Computed values

Ca$_2$PbTe$_3$ in Immm, #71 by DFT (PBEsol) -> cell volume (12 atoms) 385.5 Å³
KRbLi$_2$ZrTe$_4$ in P2, #3 by DFT (PBEsol) -> cell volume V (9 atoms) 304.8 Å³, volume per atom 33.87 Å³
InGaBAs$_3$ in P3m1, #156 by SevenNet-0 (machine-learned potential) -> unit cell volume 130.7 Å³, number of formula units Z 1, volume per atom 21.79 Å³
RbSiI$_3$ in R3m, #160 by r²SCAN+rVV10 -> cell volume V (hexagonal axes) 595.3 Å³, number of formula units Z 3
U3Ir3Sb4 in I-43d by DFT (PBE) -> volume of the conventional unit cell (40 atoms) 893.6 Å³
KCuZrS$_3$ in Cmcm, #63 by DFT (r2SCAN) -> cell volume (24 atoms) 518.9 Å³
Nd$_2$PtIn in Fm$\bar{3}$m, #225 by DFT (r2SCAN) -> volume of the unit cell 417.9 Å³, number of formula units Z 4
LiZnH$_3$ in P2$_1$/m, #11 by r²SCAN+rVV10 -> volume of the unit cell (10 atoms) 98.00 Å³, volume per atom 9.800 Å³
CrFe$_2$ in Fmmm, #69 by MEAM (force field) (remark: not the ground state) -> unit cell volume (Z = 4) 141.6 Å³
ordered Al$_{0.75}$Ga$_{0.25}$Te$_{0.5}$Se$_{0.5}$ in Cm, #8 by rev-vdW-DF2 -> conventional cell volume (16 atoms) 448.7 Å³
kappa-carbide Co$_3$AlC by SevenNet-0 (machine-learned potential) -> unit cell volume 51.57 Å³, number of formula units Z 1
HfAu2In in Fm-3m by HISS -> conventional cell volume 304.2 Å³, number of formula units Z 4